Calculated properties

crystal & symmetry & theory & formation energy [eV/atom] \\
\hline
LiSmSb$_2$ & No. 139 & r2SCAN & -1.0 \\
BaMn$_4$GeSe$_3$ & No. 38 & r2SCAN & -0.7 \\